Computed values

Within r2SCAN, Pd3Mn3P2 (#189) is found to have a unit cell volume (Z = 1) of 118.0 Å³.
Within r2SCAN, PdPt2 (P-3m1) is found to have a unit cell volume of 45.54 Å³ and a number of atoms in the cell of 3.
Within r2SCAN, La6RuSn2 (P-62m) is found to have a unit cell volume of 281.8 Å³ and a number of atoms in the cell of 9.
SnGaAg4Mn2 (#166) was studied in PBE, where its unit cell volume (hexagonal axes) equals 425.1 Å³ and its number of formula units Z equals 3.